{"compound": "SrCa2H6", "space_group": "Immm", "method": "DFT (r2SCAN)", "E_hull [meV per atom]": 39, "cohesive energy Ec [eV atom⁻¹]": 2.85, "ρ_calc [g/cm³]": 2.23}
{"compound": "hexagonal Mg(10-11)/orthorhombic Ca2Si(001) Schottky contact", "method": "r²SCAN+rVV10 with HSE06 band edges", "remark": "this method failed a lab check: a barrier's change between two metals on one substrate", "ΦBn [eV]": 0.29, "ΦBp [eV]": 0.39}
{"compound": "CaSnO3", "space_group": "R-3", "method": "HSE06+D3", "formation energy [eV atom⁻¹]": -2.43}
{"compound": "Ti2CrC3", "space_group": "P63/mmc", "method": "DFT (r2SCAN)", "ρ_calc [g/cm³]": 5.40, "signed distance to the hull of all other phases (positive above) [meV per atom]": 26, "cohesive energy Ec [eV atom⁻¹]": 6.58, "total DOS at the Fermi energy [per eV per atom]": 0.06}